When marcasite-type FeSe2 (space group Pnnm) (+2.4% biaxial strain in the (100) plane, other dimensions held) is calculated with HSE, the computed band gap is 1.55 eV. In experiments on unstrained FeSe2 (orthorhombic, Pnnm), the band gap is 1.0 eV.